We ran DFT-r2SCAN on Br2Co2O in I-4m2 and found that its mass density is 4.74 g/cm3, its energy above the convex hull of competing phases is 97 meV per atom and its cohesive energy is 3.76 eV/atom.
When Cu3Fe2O8 in R3m is calculated with DFT-r2SCAN, the mass density is 5.24 g/cm3, the energy above the convex hull of competing phases is 87 meV per atom, the cohesive energy is 4.29 eV/atom and the density of states at the Fermi level is 0.06 per eV per atom.